Computed values

## monoclinic Cu2Al2S3Te in No. 5, biaxial ε_∥ = +0.75%, (100) plane
r²SCAN results
softest optical mode frequency at q = 0 (negative if unstable): 72.07 1/cm
average ε_∞: 6.732
polarization-averaged long-wavelength refractive index: 2.595

## YTiAl4 in F-43m
GGA-PBEsol results
bulk elastic modulus: 98 GPa

## orthorhombic Pb(BF4)Cl in No. 31
r2SCAN+rVV10 results
calculated density: 5.42 g/cm^3
energy relative to competing phases: -15 meV per atom
energy of cohesion: 4.74 eV per atom

## Dy2ZnS4 in Pnma, interstitial H
r2SCAN with HSE06 band edges results
remark: further charges may be stable; 4f levels left out
(+/-) charge transition level above the VBM: 1.99 eV
(+/-) charge transition level below the CBM: 1.33 eV

## orthorhombic Ni5Ga3 in No. 55
r²SCAN results
real part of the dielectric function at 633 nm: -9.1
imaginary permittivity ε″ at 633 nm: 18

## monoclinic Ca2VO4 in No. 14
HSE results
theoretical band gap E_g: 2.81 eV

## ScInS2, (11-20)-cut slab, thickness ≈ 7 Å, indices referred to the ordered cell, Te substituted for the outermost S
GGA-PBEsol results
theoretical band gap E_g: 0.75 eV

## A15 Mo3Al in Pm-3n
phonons alone in r2SCAN, at 300 K results
r2SCAN electron mean free path at 300 K, including any spin-orbit correction: 7.3 nm
ρ_ph(300 K) from r2SCAN with any SOC correction: 21.40 uOhm cm

## rhombohedral Au3PdSn3 in No. 148
HSE results
electronic DOS in a window of about ±0.4 eV centered on the Fermi energy: 0.330 states/eV per atom

## Y2Cu2O2SeS in P4mm, electrons
r2SCAN+SOC results
(S²σ/τ)_max at T = 600 K subject to abs(S) ≥ 100 μV/K: 6.6 ×10¹⁰ W/(m K² s)

## TlNbO4 in P2/c, neutral Nb vacancy
r²SCAN results
total magnetic moment change ΔM upon vacancy formation: 1 Bohr magnetons

## rhombohedral Zr3O in No. 167
r²SCAN results
phonon energy at which the cumulative resistivity at 77 K reaches 50% of its total: 16 meV

## tetragonal MgZnPb2Bi4 in No. 123, superlattice with a 2 + 2 repeat
HSE results
theoretical band gap E_g: 0.00 eV

## P6/mmm BaAg5(11-21) on I41md NbAs(001)
r2SCAN+rVV10 results
minimum distance across the interface d_min: 2.70 Å

## Al2Se3 in Cc
r²SCAN results
highest polar LO phonon frequency: 440 1/cm

## tetragonal VW4Cr3 in No. 123
r²SCAN results
L*: 80
colour parameter a*: -1
b* value: 0.00
metric chroma C*_ab: 1